According to PBEsol, harmonic, at constant volume, Ge2Ti2W (space group P4/mbm) (element: Ge) has an isochoric heat capacity at T = 298 K from harmonic lattice dynamics (DFT-PBEsol) of 113.5 J/(mol K).

At the PBEsol, harmonic, at constant volume level, GePtSe (space group Pca2_1) (element: Ge) shows an isochoric heat capacity at T = 298 K from harmonic lattice dynamics (DFT-PBEsol) of 69.9 J/(mol K).

At the PBEsol, harmonic, at constant volume level, YAu2Si2 (space group I4/mmm) shows an isochoric heat capacity at T = 298 K from harmonic lattice dynamics (DFT-PBEsol) of 115.5 J/(mol K).

At the PBEsol, harmonic, at constant volume level, AsCsZn (space group P6_3/mmc) (element: Cs) shows an isochoric heat capacity at T = 298 K from harmonic lattice dynamics (DFT-PBEsol) of 72.6 J/(mol K).

At the PBEsol, harmonic, at constant volume level, LiNdPb6 (space group Fm-3m) (element: Li) shows an isochoric heat capacity at T = 298 K from harmonic lattice dynamics (DFT-PBEsol) of 196.8 J/(mol K).

According to PBEsol, harmonic, at constant volume, CsCl-type thorium monotelluride (ThTe) has an isochoric heat capacity at T = 298 K from harmonic lattice dynamics (DFT-PBEsol) of 48.8 J/(mol K).

According to PBEsol, harmonic, at constant volume, lanthanum lutetium oxide (LaLuO3) (space group R3c) has an isochoric heat capacity at T = 298 K from harmonic lattice dynamics (DFT-PBEsol) of 105.0 J/(mol K).

At the PBEsol, harmonic, at constant volume level, ErAu4 (space group I4/m) shows an isochoric heat capacity at T = 298 K from harmonic lattice dynamics (DFT-PBEsol) of 122.5 J/(mol K).